Compound & Space group & Case & Method & Median free path (heat carriers) [nm] & Median speed (heat carriers) [km/s] & Median lifetime (heat carriers) [ps] \\
\hline
Bi2ZnO6 & No. 162 & for T = 300 K & r2SCAN meta-GGA & 16 & 2.4 & 6.3 \\
Cs2NaBi & No. 194 & for T = 300 K & r2SCAN+rVV10 & 10 & 1.1 & 8.2 \\
SrCuScTe2Se & No. 63 & for T = 600 K & r2SCAN+rVV10 & 11 & 2.0 & 5.0 \\
KCrP2S7 & No. 5 & for T = 300 K & r2SCAN meta-GGA & 2.3 & 1.6 & 1.6 \\